compound  symmetry  functional  result
trigonal SrMnSeO₆  P312  DFT-PBEsol  unit cell volume 112.6 Å³; number of atoms in the cell 9
rhombohedral AlH₃ (aluminum hydride)  R3̄c  PET-MAD-S 1.6 (machine-learned potential)  volume of the unit cell (hexagonal axes) 204.7 Å³; number of atoms in the cell 24; volume per atom 8.529 Å³
V2Re3Ru2Al3  P4/mmm  DFT-r2SCAN  unit cell volume (10 atoms) 136.5 Å³
tetragonal La₂MnAu₃Ge₄ (lanthanum manganese gold germanide)  P4̄m2  DFT-r2SCAN  conventional cell volume 208.4 Å³; number of formula units Z 1
hexagonal CrN₂ (chromium nitride)  P6₃/mmc  DFT (LDA)  unit-cell volume (6 atoms) 44.88 Å³
hexagonal RbLiMoO₄ (rubidium lithium molybdenum oxide)  P6₃  DFT-HSE06  cell volume V 258.4 Å³; number of atoms in the cell 14; volume per atom 18.46 Å³
wurtz-stannite AgCd₂GaS₄  -  DFT-PBEsol  unit cell volume (Z = 2) 365.0 Å³; volume per atom 22.81 Å³
hexagonal MnSe (manganese selenide)  P6₃/mmc  DFT-PBEsol  cell volume 70.88 Å³; number of formula units Z 2